1. Ba2PdWO6 (space group I4/m): r²SCAN magnetization M 0.00 μB per atom